HgCd$_{2}$ZnTe$_{4}$ (space group I$\bar{4}$, #82) by HISS+SOC -> calculated bandgap 1.22 eV
ScTi$_{2}$B$_{6}$ (space group P6/mmm, #191) by DFT-HSE06 -> calculated bandgap 0.00 eV
reznitskyite (CaMgVO$_{4}$F) by DFT-HSE06 -> calculated bandgap 5.49 eV
bct Sn (space group I4/mmm, #139) by DFT-HSE06 -> calculated bandgap 0.00 eV; vs measured: Sn (α, Fd-3m): band gap = 0.0 eV (300 K)